Simulation summary

- titanium niobium molybdenum oxide (Ti$_{6}$Nb$_{17}$MoO$_{36}$) (P1): r2SCAN (remark: the magnetic order is undecided) total spin moment per formula unit 1.00 μB
- lutetium copper sulfide (LuCu$_{5}$S$_{4}$) (C2/c): PBE total spin moment per formula unit 0.00 μB
- Y2TiAlO6 (#123): PBEsol total spin moment per formula unit 0.42 μB
- Al$_{2}$SiO$_{5}$ (Pmmn): HSE06 total spin moment per formula unit 0.00 μB
- tantalum palladium germanide (TaPd$_{2}$Ge$_{3}$) (P2$_{1}$/m): r2SCAN total spin moment per formula unit 0.00 μB
- Er$_{2}$TeS$_{2}$ (Immm): HSE06+D3 (remark: 4f moments left out) total spin moment per formula unit 0.00 μB
- vanadium iron silicide (V$_{2}$Fe$_{3}$Si) (P6$_{3}$/mmc): LDA (remark: other calculations of this phase find no net moment) total spin moment per formula unit 4.15 μB
- zirconium titanium vanadium selenide (ZrTiVSe$_{6}$) (Cm): r2SCAN+D3(BJ) (remark: another spin order may be lower) total spin moment per formula unit 1.26 μB
- TbIr2P (#62): r2SCAN (remark: 4f moments left out) total spin moment per formula unit 0.00 μB
- Fe2Pt4Pd3 (C2/m): PBEsol total spin moment per formula unit 8.18 μB
- barium tin phosphide (BaSnP) (P4/nmm): optB86b-vdW total spin moment per formula unit 0.00 μB
- scandium gallium nitride (Sc$_{3}$GaN) (Pm$\bar{3}$m): r2SCAN total spin moment per formula unit 0.00 μB
- Nb4W2CoAl (R-3m): HSE06 (remark: another spin order may be lower) total spin moment per formula unit 1.82 μB
- Co$_{3}$GeO$_{4}$ (I$\bar{4}$2m): TM (remark: another spin order may be lower) total spin moment per formula unit 7.29 μB
- Sc-Zr-Pd-Pt compound ScZr$_{4}$Pd$_{5}$Pt$_{10}$ (P4/mmm): revTPSS total spin moment per formula unit 0.00 μB
- hafnium beryllium lead telluride (Hf$_{2}$Be$_{2}$PbTe$_{2}$) (Cmmm): r2SCAN+rVV10 total spin moment per formula unit 0.00 μB